## Hf4AlGeN2 (space group No. 187)
r²SCAN results
absorption cross section per unit volume of a small sphere in water from 400 to 700 nm: 14 μm²/μm³
absorption cross section per unit volume of a small sphere in water from 700 to 1350 nm: 5.7 μm²/μm³

## BaAuZn2Ga (space group I4mm)
r²SCAN results
absorption cross section per unit volume of a small sphere in water from 400 to 700 nm: 18 μm²/μm³
absorption cross section per unit volume of a small sphere in water from 700 to 1350 nm: 4.1 μm²/μm³

## SrLaNi2As2 (space group No. 164)
r²SCAN results
absorption cross section per unit volume of a small sphere in water from 400 to 700 nm: 20 μm²/μm³
absorption cross section per unit volume of a small sphere in water from 700 to 1350 nm: 8.8 μm²/μm³

## Pd2Au2In3 (space group No. 65)
r²SCAN results
absorption cross section per unit volume of a small sphere in water from 400 to 700 nm: 23 μm²/μm³
absorption cross section per unit volume of a small sphere in water from 700 to 1350 nm: 3.1 μm²/μm³